Calculated properties

Ga<sub>2</sub>MgSiAs<sub>4</sub> (space group #121)
functional: Boltzmann equation in r2SCAN
wave-like tunneling fraction of the lattice thermal conductivity at 300 K from the Boltzmann transport equation with r2SCAN: 0.42 %
highest-to-lowest directional ratio of lattice thermal conductivity κ<sub>l</sub> at 300 K obtained by solving the BTE with r2SCAN force constants: 1.04
r2SCAN BTE phonon thermal conductivity κ<sub>ph</sub> in the direction of poorest heat conduction at 300 K: 20.71 W/m-K
mean relative spectral width of the phonon modes at 300 K from Boltzmann transport theory at the r²SCAN level: 0.51 %
lattice thermal conductivity (κ<sub>xx</sub> + κ<sub>yy</sub> + κ<sub>zz</sub>)/3 at 300 K (r2SCAN, BTE): 21.20 W/m-K

BaTeF (space group #12)
functional: r2SCAN+rVV10
energy above the ground-state hull: 30 meV/atom
cohesive energy: 4.68 eV per atom
calculated density: 5.70 g cm⁻³
formation energy E<sub>f</sub> calculated with spin–orbit coupling (SOC): -2.801 eV per atom

Gd2H4Te (space group R-3m)
functional: r²SCAN
calculated band gap: 1.57 eV

Cu<sub>2</sub>RhMo (space group #123), at the lattice parameters of TiRhCu<sub>2</sub>
functional: HISS
mean density of states in a window of roughly ±0.2 eV centred on E<sub>F</sub>: 0.671 states/eV per atom
average band velocity magnitude at E<sub>F</sub>: 3.929 10⁵ m/s

Ag<sub>4</sub>KCsRb<sub>2</sub>Te<sub>4</sub> (space group #12)
functional: LDA
E<sub>form</sub>: -0.62 eV per atom

AlZn<sub>2</sub>Pt<sub>2</sub>NiZr<sub>3</sub> (space group #38)
functional: r²SCAN
rigidity modulus: 56.5 GPa
Young modulus: 151 GPa
Poisson ratio: 0.34
calculated density: 9.63 g cm⁻³
bulk modulus: 156 GPa
universal elastic anisotropy index: 1.0

CrCaP<sub>2</sub>O<sub>7</sub> (space group #2)
functional: r2SCAN+U
Cr local moment: 3.15 Bohr magnetons

Pa<sub>3</sub>LiO<sub>8</sub> (112) (space group #139)
functional: r²SCAN
surface ionization potential (IP): 6.97 eV